First-principles data

[HSE] Pb2GeMgTe4 (Cmmm, No. 65), under 6 GPa pressure: theoretical band gap = 0.00 eV
[HSE] Cu2OsBr6 (R-3): theoretical band gap = 0.94 eV
[HSE] Sc7FeBr12 (R-3, No. 148): theoretical band gap = 0.47 eV
[HSE] InYO2F2 (P21, No. 4): theoretical band gap = 4.21 eV
[GW (G0W0@r2SCAN)] AgNa2F4 (P21/c, No. 14): theoretical band gap = 4.55 eV
[HSE] Mg3PI3 (Pm, No. 6): theoretical band gap = 3.26 eV
[r²SCAN] SrSn2O5 (P42/mnm): theoretical band gap = 2.01 eV
[HSE] Ce3LiK4Se8 (R-3m, No. 166): theoretical band gap = 1.38 eV